DFT results

- orthorhombic RhP [Cmcm, no. 63]: PBEsol+DMFT largest paramagnetic-state d-shell local moment at long times 0.059 μ_B, maximum short-time (τ = 0) d-shell moment 1.211 μ_B, quasiparticle mass enhancement factor m*/m_b 1.078
- tetragonal Mo2V [I4/mmm, no. 139]: PBEsol+DMFT largest paramagnetic-state d-shell local moment at long times 0.127 μ_B, maximum short-time (τ = 0) d-shell moment 1.816 μ_B, quasiparticle mass enhancement factor m*/m_b 1.153
- cubic Ru8Mn4SbAs3 [Pm-3m, no. 221], -2.25% uniaxial strain along [001], other dimensions held: PBEsol+DMFT largest paramagnetic-state d-shell local moment at long times 3.537 μ_B, maximum short-time (τ = 0) d-shell moment 3.693 μ_B
- Hf3V2O10 [R-3m]: PBEsol+DMFT largest paramagnetic-state d-shell local moment at long times 1.032 μ_B, maximum short-time (τ = 0) d-shell moment 1.555 μ_B
- CoPt7 [I4/mmm]: PBEsol+DMFT largest paramagnetic-state d-shell local moment at long times 1.786 μ_B, maximum short-time (τ = 0) d-shell moment 2.000 μ_B, quasiparticle mass enhancement factor m*/m_b 2.463
- orthorhombic W3Ti [Immm, no. 71], (010) facet, 4.4 Å film: PBEsol+DMFT largest paramagnetic-state d-shell local moment at long times 0.196 μ_B, maximum short-time (τ = 0) d-shell moment 1.604 μ_B, quasiparticle mass enhancement factor m*/m_b 1.065
- triclinic CoFeMg6C8 [P-1, no. 2]: PBEsol+DMFT largest paramagnetic-state d-shell local moment at long times 1.005 μ_B, maximum short-time (τ = 0) d-shell moment 1.786 μ_B, quasiparticle mass enhancement factor m*/m_b 2.716
- tetragonal PdCoSr2N [P4/mmm, no. 123]: PBEsol+DMFT largest paramagnetic-state d-shell local moment at long times 1.541 μ_B, maximum short-time (τ = 0) d-shell moment 1.931 μ_B
- Cu2Ta3NbSb6 [Fmm2]: PBEsol+DMFT largest paramagnetic-state d-shell local moment at long times 0.152 μ_B, maximum short-time (τ = 0) d-shell moment 1.761 μ_B, quasiparticle mass enhancement factor m*/m_b 1.031
- Mg6NiPtPd4 [I4/mmm]: PBEsol+DMFT largest paramagnetic-state d-shell local moment at long times 0.071 μ_B, maximum short-time (τ = 0) d-shell moment 0.874 μ_B, quasiparticle mass enhancement factor m*/m_b 1.084
- monoclinic Cu3SrSO3 [Pm, no. 6]: PBEsol+DMFT largest paramagnetic-state d-shell local moment at long times 0.385 μ_B, maximum short-time (τ = 0) d-shell moment 0.856 μ_B, quasiparticle mass enhancement factor m*/m_b 2.489
- trigonal KGeVCl6 [P312, no. 149]: PBEsol+DMFT largest paramagnetic-state d-shell local moment at long times 2.029 μ_B, maximum short-time (τ = 0) d-shell moment 2.239 μ_B